magnesium indium telluride (MgIn2Te4) [P-42m] / DFT-LDA / computed bandgap energy 0.75 eV